{"compound": "Hf3NbN4", "space_group": "Pmm2, No. 25", "method": "AM05", "calculated bandgap [eV]": 0.00}
{"compound": "Cu4LiAl", "space_group": "C2/m, No. 12", "system": "+2% strain along the [001] axis, no transverse cell relaxation", "method": "hybrid DFT (HSE06)", "calculated bandgap [eV]": 0.00}
{"compound": "Rh5Co", "space_group": "P4/mmm, No. 123", "method": "vdW-DF2", "calculated bandgap [eV]": 0.00}
{"compound": "MgSiO3", "space_group": "Pbcn, No. 60", "method": "DFT (r2SCAN)", "calculated bandgap [eV]": 5.54, "observed": "MgSiO3 (enstatite, Pbca): band gap 8.8 eV (300 K, normal-incidence specular reflectance)"}
{"compound": "KV2Br6", "space_group": "P-31m, No. 162", "system": "FM", "method": "DFT (LDA)", "calculated bandgap [eV]": 0.00}
{"compound": "YScCS", "space_group": "P63mc, No. 186", "method": "DFT (r2SCAN)", "calculated bandgap [eV]": 0.21}
{"compound": "Fe5IrSi2", "space_group": "P-4m2, No. 115", "method": "OFR2", "calculated bandgap [eV]": 0.00}
{"compound": "Cs3CoFe3O8", "space_group": "P3m1, No. 156", "method": "hybrid DFT (HSE06)", "calculated bandgap [eV]": 2.65}
{"compound": "MgZr2O5", "space_group": "Cmcm, No. 63", "method": "hybrid DFT (HSE06)", "calculated bandgap [eV]": 6.04}
{"compound": "TbLiS2", "space_group": "R-3m, No. 166", "method": "hybrid DFT (HSE06)", "calculated bandgap [eV]": 2.49}
{"compound": "BaZn2GeSi", "space_group": "I4mm, No. 107", "method": "vdW-DF3-opt2", "calculated bandgap [eV]": 0.00}
{"compound": "HfWTi2Si4", "space_group": "Pm, No. 6", "system": "fixed HfZrTi2Si4 cell", "method": "DFT (r2SCAN)", "calculated bandgap [eV]": 0.00}
{"compound": "PrSF", "space_group": "P4/nmm, No. 129", "method": "hybrid DFT (HSE06)", "remark": "4f levels left out", "calculated bandgap [eV]": 2.17, "observed": "optical gap 2.6 eV (tetragonal, PbFCl type, diffuse reflectance)"}
{"compound": "C14N4Cl4F6", "space_group": "P-1, No. 2", "method": "hybrid DFT (HSE06)", "calculated bandgap [eV]": 2.74}
{"compound": "Li2WO3(TeO3)", "space_group": "P21/c", "system": "on the r2SCAN structure", "method": "an optimally tuned hybrid with spin-orbit coupling", "calculated bandgap [eV]": 5.65}
{"compound": "NaCuSi3S7", "space_group": "P31, No. 144", "method": "hybrid DFT (HSE06)", "calculated bandgap [eV]": 1.90}
{"compound": "TlSbBr4", "space_group": "C2/c, No. 15", "method": "r2SCAN+rVV10", "calculated bandgap [eV]": 2.45}
{"compound": "Ag2HgOCl2", "space_group": "Cmc21, No. 36", "method": "hybrid DFT (HSE06)", "calculated bandgap [eV]": 2.02}
{"compound": "C9H6FNO2", "space_group": "P21/c", "method": "hybrid DFT (HSE06)", "calculated bandgap [eV]": 3.98}
{"compound": "Mn4Ni3Cu8Au", "space_group": "Amm2, No. 38", "method": "DFT (r2SCAN)", "calculated bandgap [eV]": 0.00}
{"compound": "HgZn2SbI3", "space_group": "Pmm2", "method": "hybrid DFT (HSE06)", "calculated bandgap [eV]": 1.28}
{"compound": "Pb2IBrF2", "space_group": "P4mm, No. 99", "method": "r2SCAN+rVV10", "calculated bandgap [eV]": 2.47}
{"compound": "CaMn2AsN", "space_group": "Cmcm, No. 63", "method": "DFT (r2SCAN)", "calculated bandgap [eV]": 0.62}
{"compound": "La5SbS4", "space_group": "I4/mmm, No. 139", "method": "hybrid DFT (HSE06)", "calculated bandgap [eV]": 0.00}
{"compound": "WBr3Cl", "space_group": "P-1, No. 2", "method": "hybrid DFT (HSE06)", "calculated bandgap [eV]": 0.96}
{"compound": "Ti5Nb5Sn6", "space_group": "Amm2, No. 38", "method": "DFT (r2SCAN)", "calculated bandgap [eV]": 0.00}
{"compound": "RbPaSe2", "space_group": "R-3m, No. 166", "method": "hybrid DFT (HSE06)", "calculated bandgap [eV]": 0.00}
{"compound": "LaAgOS", "space_group": "P4bm", "method": "hybrid DFT (HSE06)", "calculated bandgap [eV]": 2.71}
{"compound": "ordered SrGe0.5Si0.5N2", "space_group": "I-4, No. 82", "method": "hybrid DFT (HSE06)", "calculated bandgap [eV]": 4.71}
{"compound": "ordered Cs0.5K0.5InF3", "space_group": "P21/m, No. 11", "method": "hybrid DFT (HSE06)", "calculated bandgap [eV]": 4.38}
{"compound": "PdClF3", "space_group": "P1, No. 1", "method": "hybrid DFT (HSE06)", "calculated bandgap [eV]": 0.53}
{"compound": "Nb2Te3SeI4", "space_group": "P1, No. 1", "method": "G0W0 with spin-orbit coupling", "calculated bandgap [eV]": 1.46}